{"formula": "AuBrO₂Sr₂", "sg": "R3̄m", "xc": "DFT-r2SCAN", "lowest zone-center optical phonon frequency (negative if imaginary) [1/cm]": 55.14, "orientation-averaged phonon thermal conductivity at room temperature [W m⁻¹ K⁻¹]": 3.854, "lattice thermal conductivity perpendicular to the c axis at room temperature [W m⁻¹ K⁻¹]": 4.285, "κph ∥ c at room temperature [W m⁻¹ K⁻¹]": 2.993, "mean phonon thermal conductivity κph at room temperature, excluding phonon-isotope scattering [W m⁻¹ K⁻¹]": 3.879}
{"formula": "Ag2HfF6", "sg": "C2/c", "xc": "DFT-r2SCAN", "electron band mass [m_0]": 0.56}
{"formula": "BaMgSn", "sg": "P4/nmm", "xc": "DFT-r2SCAN", "worst-axis resistivity scaling figure of merit ρ0 × λ [×10⁻¹⁶ Ω m²]": 376}
{"formula": "monoclinic HfO2", "sg": "P21/c", "case": "Sc on Hf's site next to Y on Hf's site", "xc": "DFT-HSE06", "remark": "shallow levels aren't counted", "lowest charge at which the defect is stable [e]": -2}
{"formula": "AgCl₅HgTl", "sg": "C2/c", "xc": "r2SCAN+rVV10", "electric field gradient Vzz at Tl [×10²¹ V/m²]": -7.29, "Tl-site field-gradient asymmetry parameter": 0.76}
{"formula": "PtS₆Se₂Zr₃", "sg": "C2/m", "xc": "r2SCAN+rVV10", "volume per atom [Å³/atom]": 22.3}
{"formula": "Sc2Ir5Sn", "sg": "Pbam", "xc": "DFT-r2SCAN", "CIELAB lightness L*": 80, "redness (a*)": -2, "color parameter b*": -3, "colour coordinate C* (CIELAB)": 3}
{"formula": "Ir₂SiTi", "sg": "Cmcm", "xc": "DFT-r2SCAN", "remark": "metallic, and in good metals electrons carry most of the heat", "bulk/shear modulus ratio": 2.50, "longitudinal elastic wave velocity (vl) [km/s]": 5.32, "shear sound velocity [km/s]": 2.71, "mean sound speed [km/s]": 3.04, "characteristic Debye temperature Θ [K]": 374, "κL,min [W m⁻¹ K⁻¹]": 1.0}
{"formula": "Co₄CrFe₃", "sg": "Fmm2", "xc": "DFT-PBEsol", "density ρ [g/cm3]": 9.336, "⟨dNN⟩ [Å]": 2.404, "lattice constant a [Å]": 4.868, "b lattice parameter [Å]": 7.810, "lattice parameter c [Å]": 8.519, "avg. distance from Cr to its 12 NNs [Å]": 2.430}
{"formula": "BaCuSeTe₂Y", "sg": "Cmcm", "case": "zirconium substitutional on yttrium (Zr_Y)", "xc": "r2SCAN+rVV10 with HSE06 band edges", "remark": "further charges may be stable", "zero-phonon transition energy for hole capture by the q = 0 defect [eV]": 0.97, "Franck-Condon shift dFC for capture of a hole by a center of charge 0 [eV]": 0.16, "luminescence peak if a centre of charge 0 captures a hole radiatively [eV]": 0.81, "emission bandwidth at room temperature for hole capture by a center of charge 0 [eV]": 0.21}
{"formula": "ordered Ge₀.₅Si₃.₅C", "sg": "R3m", "xc": "PET-MAD-S 1.6 (machine-learned potential)", "volume per atom [Å³/atom]": 16.3}
{"formula": "H₂La₂SeTe", "sg": "P3̄m1", "xc": "DFT-r2SCAN", "volume per atom [Å³/atom]": 21.4}